First-principles data

According to r2SCAN, InPt₅Zn₄ [P4/mmm] has an unscreened Drude plasma frequency ħω_p of 6.84 eV, a lowest principal unscreened plasma frequency of 6.13 eV, a localised surface plasmon Q factor (−ε1/ε2) for 633 nm light of 0.41, a solar absorptance of an opaque sample of 35 %, a T_vis of a 10 nm film of 35 % and an energy width ΔE of the hyperbolic window of 0.00 eV.